DFT results

## β-Lu2Si2O7
HSE06+BSE results
remark: doubtful
lowest direct exciton binding energy: 1.041 eV
lowest bright exciton energy: 5.511 eV
RI at 589 nm (incl. excitons): 1.782
measured: Lu2Si2O7 (C2/m): refractive index = 1.74 (Ce-doped)